| formula | space group | method | a-axis plasma energy ħω_p [eV] | plasma frequency along the b axis [eV] | unscreened plasma frequency along c [eV] | max. eigenvalue of the ω_p tensor [eV] |
|---|---|---|---|---|---|---|
| 2H-TaTe2 | P63/mmc | r2SCAN+rVV10 | 0.32 | 0.32 | 0.32 | 0.32 |
| KMoO3 | Pm-3m | r2SCAN+rVV10 | 5.14 | 5.14 | 5.14 | 5.14 |